According to MACE-MPA-0 (machine-learned potential), Cr₄NbTa (space group P6₃mc, hexagonal) has a cell volume V of 168.5 Å³, a number of formula units Z of 2 and a volume per atom of 14.05 Å³.
According to r2SCAN+rVV10, O₂Pd₂H₃F₁₂ (space group P-1, triclinic) has a unit-cell volume of 434.0 Å³ and a number of formula units Z of 2.
At the r²SCAN level, SiSe₂ (space group P3₂21, trigonal) shows a unit cell volume (Z = 3) of 231.3 Å³.
At the PET-MAD-S 1.6 (machine-learned potential) level, Pb5C2Ge2Sn (space group R3m) shows a unit cell volume (hexagonal axes) of 778.4 Å³, a number of formula units Z of 3 and a volume per atom of 25.95 Å³.
At the GGA-PBEsol level, SnZrPb₂O₆ (space group P4mm, tetragonal) shows a unit cell volume (Z = 1) of 140.4 Å³.
According to r²SCAN, WMoNi6 (space group P4/mmm) has a unit cell volume of 92.56 Å³ and a number of formula units Z of 1.
At the MACE-MPA-0+D3(BJ) (machine-learned potential) level, Zr₂LaNaO₆ (space group I-42m, tetragonal) shows a cell volume of 273.9 Å³ and a number of atoms in the cell of 20.
According to r2SCAN+rVV10, Al₅Cu₂ (space group C2/m, monoclinic) has a volume of the conventional unit cell of 202.3 Å³ and a number of formula units Z of 2.
At the r2SCAN+rVV10 level, AlGa₂Te₃ (space group C2/m, monoclinic) shows a unit cell volume of 741.1 Å³ and a number of formula units Z of 4.
According to MACE-MPA-0 (machine-learned potential), Al₅Ag (space group C2/m, monoclinic) has a conventional cell volume (Z = 2) of 199.2 Å³.
According to GGA-PBEsol, Al₅CoGd (space group P4/mmm, tetragonal) has a unit cell volume (Z = 1) of 118.5 Å³.
According to r²SCAN, Sn₄Cu₃PtCa₂ (space group P-4m2, tetragonal) has a unit cell volume of 214.3 Å³ and a number of formula units Z of 1.
At the mBEEF level, Ag₂BaTe₂ (space group P-3m1, trigonal) shows a conventional cell volume (5 atoms) of 157.1 Å³ and a volume per atom of 31.41 Å³.
At the GGA-PBE level, IrYC₂ (space group Amm2, orthorhombic) shows a unit-cell volume of 109.1 Å³ and a number of formula units Z of 2.
According to PET-OMat-S (machine-learned potential), ordered Mg₀.₂₅Zn₀.₇₅O (space group R3m, rhombohedral) has a unit cell volume (hexagonal axes, 24 atoms) of 296.5 Å³.
At the PET-OMAD-S (machine-learned potential) level, Pd₆NbSb (space group P4/mmm, tetragonal) shows a cell volume V of 123.8 Å³ and a number of formula units Z of 1.
According to r²SCAN, CoBe6B2 (space group P-62m) has a unit cell volume of 69.66 Å³, a number of atoms in the cell of 9 and a volume per atom of 7.740 Å³.
At the LDA level, ordered GeS₀.₂₅Se₀.₇₅ (space group Pm, monoclinic) shows a unit cell volume (8 atoms) of 167.1 Å³.
According to GGA-PBEsol, NaKRb₂S₆ (space group Cm, monoclinic) has a cell volume V of 525.4 Å³ and a number of formula units Z of 2.
At the GGA-PBEsol level, AlYCd (space group P6₃/mmc, hexagonal) shows a cell volume (6 atoms) of 132.6 Å³.
According to r²SCAN, Hf6Se5S (space group P-62m) has a volume of the unit cell (12 atoms) of 226.0 Å³ and a volume per atom of 18.84 Å³.
According to AM05, Al₃Ag (space group I4/mmm, tetragonal) has a volume of the conventional unit cell (Z = 2) of 131.0 Å³.
According to GGA-PBEsol, KNaH₂O₂ (space group Pm, monoclinic) has a volume of the unit cell of 78.94 Å³ and a number of formula units Z of 1.
At the r²SCAN level, Cu₁₂Si₅ (space group R32, rhombohedral) shows a unit cell volume (hexagonal axes, 51 atoms) of 615.5 Å³.
At the AM05 level, Pb₅SrTe₆ (space group C2/m, monoclinic) shows a cell volume V of 824.3 Å³ and a number of formula units Z of 2.
At the r2SCAN+rVV10 level, AuRa₂P (space group Fm-3m, cubic) shows a cell volume (Z = 4) of 517.3 Å³ and a volume per atom of 32.33 Å³.
At the r²SCAN level, AlMgAg₃SiO₆ (space group P-6c2, hexagonal) shows a cell volume V (Z = 2) of 266.2 Å³.
At the MACE-MPA-0 (machine-learned potential) level, GaNbO4 (space group P-4m2) shows a volume of the conventional unit cell of 64.11 Å³ and a number of formula units Z of 1.
According to GGA-PBE, SnSSe (space group I2₁2₁2₁, orthorhombic) has a cell volume (Z = 4) of 393.0 Å³ and a volume per atom of 32.75 Å³.
According to r2SCAN+D3(BJ), BiAlSe (space group P2₁/m, monoclinic) has a unit cell volume (6 atoms) of 178.9 Å³.
At the PET-MAD-S 1.6 (machine-learned potential) level, SnGe₂Se₂Te (space group Cmc2₁, orthorhombic) shows a unit-cell volume of 680.7 Å³ and a number of formula units Z of 4.
At the r2SCAN+rVV10 level, Cu₃ZrSi₂ (space group C2/m, monoclinic) shows a unit cell volume of 332.9 Å³ and a number of formula units Z of 4.